First-principles data

1. IrIn (Pm-3m): TM conventional cell volume (Z = 1) 33.19 Å³